Computed values

SnPdY (P31m, no. 157), substitutional nickel on the palladium site (Ni(Pd)) (next to 6 Sn and 3 Y), 1 in 9
functional: GGA-PBEsol
ΔE_sub: 0.6 eV

WTaS3Se (P1, no. 1), substitutional chlorine on the selenium site (Cl(Se)) (next to 2 Ta and 1 W), 1 in 4
functional: r²SCAN
remark: doubtful: it includes the strain energy of another functional's geometry
ΔE_sub: -0.9 eV

Bi2ZnZr3Hf3 (P31m, no. 157), substitutional silicon on the bismuth site (Si(Bi)), 1 in 12
functional: HSE
ΔE_sub: -0.6 eV

AsSe2 (C2/m), S substituting for Se (site 3 of 4), 1 in 24
functional: rVV10
ΔE_sub: -0.1 eV

Ga4N2PAs (Pm), Zn substituting for Ga (site 1 of 4), 1 in 16
functional: SevenNet-0 (machine-learned potential)
ΔE_sub: 0.2 eV

MnLi2Br5 (Cm, no. 8), substitutional cobalt on the manganese site (Co(Mn)), 1 in 4
functional: r²SCAN
ΔE_sub: 2.2 eV

Hg3Cd5Se4Te4 (Pm, no. 6), substitutional gallium on the mercury site (Ga(Hg)) (site 1 of 3), 1 in 6
functional: MACE-MPA-0 (machine-learned potential)
ΔE_sub: -0.3 eV

Bi5Ca8S (I-4, no. 82), substitutional lead on the bismuth site (Pb(Bi)) (site 1 of 2), 1 in 10
functional: LAK
remark: doubtful: it includes the strain energy of another functional's geometry
ΔE_sub: 1.0 eV

L12 Rh3Ta (Pm-3m, no. 221), substitutional zirconium on the tantalum site (Zr(Ta)), 1 in 8
functional: HSE
remark: doubtful: it includes the strain energy of another functional's geometry
ΔE_sub: -0.5 eV

Sn4AuPd (P4/mmm, no. 123), substitutional antimony on the tin site (Sb(Sn)), 1 in 16
functional: GGA-PBEsol
ΔE_sub: 0.3 eV

SnS2 (I41/amd, no. 141), substitutional ruthenium on the tin site (Ru(Sn)), 1 in 8
functional: HSE
remark: doubtful: the cell isn't fully relaxed
ΔE_sub: 0.5 eV

WPt6Au (P4/mmm), Pd substituting for Au, 1 in 4
functional: MS-B86bl
remark: doubtful: it includes the strain energy of another functional's geometry
ΔE_sub: -0.3 eV

Zn2Hg2S3Te (Pm, no. 6), substitutional phosphorus on the sulfur site (P(S)) (site 3 of 6), 1 in 12
functional: DFT-LDA
remark: doubtful: it includes the strain energy of another functional's geometry
ΔE_sub: 1.1 eV

Rh3Cr (P-6m2, no. 187), substitutional copper on the rhodium site (Cu(Rh)) (next to 3 Cr and 9 Rh), 1 in 27
functional: PET-OMat-S (machine-learned potential)
ΔE_sub: 0.8 eV

LuB2C (Pbam), S substituting for C, 1 in 8
functional: MS1
remark: doubtful: it includes the strain energy of another functional's geometry
ΔE_sub: 1.9 eV

ordered Sn0.25Ge0.75O2 (P2/m, no. 10), substitutional gallium on the tin site (Ga(Sn)), 1 in 4
functional: HSE
remark: doubtful: it includes the strain energy of another functional's geometry
ΔE_sub: 1.7 eV

CuAuRh2Sc4 (R-3m, no. 166), substitutional cobalt on the copper site (Co(Cu)), 1 in 4
functional: r²SCAN
ΔE_sub: 0.2 eV

B1 TaC, substitutional bismuth on the tantalum site (Bi(Ta)), 1 in 27
functional: TM
ΔE_sub: 7.1 eV

Pd5LaP (P4/mmm, no. 123), substitutional barium on the lanthanum site (Ba(La)), 1 in 4
functional: GGA-PBEsol
ΔE_sub: 1.9 eV

V2Te (P4/nmm, no. 129), substitutional sulfur on the tellurium site (S(Te)), 1 in 8
functional: r2SCAN+D3(BJ)
ΔE_sub: -1.7 eV

VPd12 (Im-3), Au substituting for Pd, 1 in 24
functional: r2SCAN+SOC
ΔE_sub: -0.2 eV

D022 TaAl3 (I4/mmm), Hg substituting for Al (site 1 of 2), 1 in 27
functional: optB88-vdW
remark: doubtful: it includes the strain energy of another functional's geometry
ΔE_sub: 1.5 eV

LiLuS2 (R-3m), As substituting for S, 1 in 14
functional: DFT-LDA
remark: doubtful: it includes the strain energy of another functional's geometry
ΔE_sub: 3.5 eV